DFT results

With r2SCAN meta-GGA, we obtain for GaTi4B7 in Cmmm, No. 65 (non-spin-polarized) a density of 4.79 g/cm³, a cohesive energy of 6.39 eV/atom and a states at Fermi level of 0.184 per eV per atom.
With r2SCAN meta-GGA, we obtain for CoBaN3 in C2/m, No. 12 a bulk modulus of 43 GPa.
Calculations on the (40-1) face of TaMn2Se6 in C2/m, No. 12 (outermost layer Se (out of MnSe), subsurface Mn (out of MnSe) and Se) with r2SCAN+rVV10 yield a work function of 5.3 eV.
Calculations on the 193Ir Mössbauer spectrum of In4IrS2 in C2/m, No. 12 with r2SCAN+rVV10 yield an isomer shift against Ir metal (Ir) of -0.26 mm/s.
With GW (G₀W₀@r2SCAN), we obtain for AuCsSe2 in P4/mbm, No. 127 a calculated smallest direct gap of 2.619 eV.
With PBE0, we obtain for F at the O position next to an interstitial H atom in zircon-type HfSiO4 (remark: the host may rearrange around F_O–H_i(-2); the host may rearrange around F_O(-1)) a binding energy (positive if they attract) (F_O(-1) + H_i(-1) → F_O–H_i(-2)) of -0.35 eV.
Calculations on Fe3WSc2 in P63/mmc, No. 194 with r2SCAN meta-GGA yield a permittivity at 633 nm (ε1) of -3.4 and a permittivity at 633 nm (ε2) of 20.
Calculations on V2Ni8Pt in C2/m with r2SCAN with spin–orbit coupling yield a spin magnetisation of 0.22 T.
Calculations on Au2Y3Ge4 in C2/m, No. 12 with r2SCAN meta-GGA (remark: metallic, and in good metals electrons carry most of the heat) yield a bulk over shear modulus of 2.00, a longitudinal sound speed of 4.35 km/s, a transverse sound speed of 2.38 km/s, a mean sound speed of 2.66 km/s, a Debye temperature of 285 K and a minimum lattice thermal conductivity of 0.66 W/(m K).
With r2SCAN meta-GGA, we obtain for InYCO in P63mc, No. 186 a calculated smallest direct gap of 1.445 eV.
With r2SCAN meta-GGA, we obtain for BiMnIn2S6 in P-1 an elastic constant (C11) of 107 GPa, an elastic constant (C12) of 43.2 GPa, an elastic constant (C13) of 39.5 GPa, an elastic constant (C22) of 72.1 GPa, an elastic constant (C23) of 47.5 GPa and an elastic constant (C33) of 72.7 GPa.
Calculations on TlLu3N in Pm-3m, No. 221 with r2SCAN meta-GGA yield a states at the Fermi level of 0.36 per eV per atom.
Calculations on V2TaBaO8 in P1, No. 1 with r2SCAN+U yield a calculated band gap of 0.7 eV.
With SevenNet-0 (machine-learned potential), we obtain for AlNi3U2 in P63/mmc, No. 194 (uniaxial strain ∥ [11-20]: +0.8%) a volume of 15 Å³ per atom.
Calculations on beta-MgCl2 in P-3m1, No. 164 (for T = 600 K) with r2SCAN+rVV10 yield a median speed (heat carriers along the best direction) of 2.6 km/s and a median lifetime (heat carriers along the best direction) of 1.9 ps.
Calculations on ScSiSe3 in P-31m, No. 162 with DFT-LDA yield a calculated smallest direct gap of 1.013 eV.
With r2SCAN meta-GGA, we obtain for a-LaSiOx (La:Si = 59:41) (remark: a learned potential made the glass) a static dielectric constant of 16.395.
With r2SCAN+rVV10, we obtain for Bi-II a states at Fermi level with spin-orbit coupling of 0.48 per eV per atom.
Calculations on Cs2Al2O(AsO4)2 in P-1 with r2SCAN with spin–orbit coupling yield a r2SCAN gap with the coupling of 4.79 eV.
Calculations on Ni3Pd2CrP3 in Amm2, No. 38 with HSEsol yield a volume of 12 Å³ per atom.
Calculations on AuBa2At in R-3m, No. 166 with r2SCAN+rVV10 yield an electrons per atom (filled shells, Ba 5p) of 6.0, a band centre from the Fermi level (filled shells, Ba 5p) of -14.55 eV, an electrons per atom (filled shells, Au 5d) of 9.8, a band centre from the Fermi level (filled shells, Au 5d) of -4.88 eV, an electrons per atom (filled shells, At 6p) of 5.7 and a band centre from the Fermi level (filled shells, At 6p) of -4.42 eV.
With r2SCAN meta-GGA, we obtain for IrRh6Cr2 in C2/m, No. 12 a net moment of 0.3 μB per atom.
Calculations on VNa3Br6 in C2, No. 5 with r2SCAN+U+rVV10 shifted to the HSE06 gap yield a refractive index at long wavelengths of 1.80, an electronic permittivity of 3.25, a refractive index at 589 nm of 1.86, a birefringence at long wavelengths of 0.006, a birefringence at 589 nm of 0.005 and a Abbe number of 15.
With r2SCAN meta-GGA, we obtain for SnGaSc4N in Cmcm, No. 63 a field gradient Vzz (N) of 2.54 ×10²¹ V/m², a field gradient's asymmetry (N) of 0.01, a quadrupole coupling size (N) of 1.26 MHz and a highest NQR line (N) of 0.947 MHz.
Calculations on Cu3Ca2 in P-3m1, No. 164 with vdW-DF-cx yield a density of states within about 0.2 eV of the Fermi level of 0.506 states/eV per atom.
Calculations on Pt2YLa in Amm2, No. 38 ((001) biaxial strain, ε = -0.8%) with HISS yield a density of states within about 0.2 eV of the Fermi level of 0.538 states/eV per atom, a mean Fermi velocity of 5.515 10⁵ m/s, an energy relative to the unstrained cell of 1.354 meV/atom and a mean in-plane stress, positive in tension of -1.069 GPa.
With r2SCAN+rVV10, we obtain for ZrS2 in R-3m, No. 166 (for T = 300 K) a frequency below which heat is carried in 100 nm grains (50%) of 85 cm-1 and a frequency below which heat is carried in 100 nm grains (90%) of 163 cm-1.
With r2SCAN meta-GGA, we obtain for the (20-1) surface of Cu2HgSnTeS3 in Cm (ending in HgS2 over Sn and, on the other side, ending in Cu2TeS over Sn) a mean surface energy of 0.36 J/m² and a mean tensile surface stress averaged over directions of 0.8 N/m.
With HSE06 hybrid DFT, we obtain for SrRhCoP2 in I-4m2 a lowest optical phonon at the zone centre (negative if imaginary) of 108.3 cm⁻¹.
Calculations on CdGa4Sb4S in R3m with r2SCAN+rVV10 yield a bulk modulus of 56 GPa.
Calculations on Nb4S5 in R3m with r2SCAN+rVV10 yield a shear modulus of 57 GPa and a Young's modulus of 141 GPa.
Calculations on the (112) face of T-TaYO4 (outermost layer O, subsurface 2 O) with r2SCAN meta-GGA yield an outer atoms move out from slab middle (O) of -0.11 Å.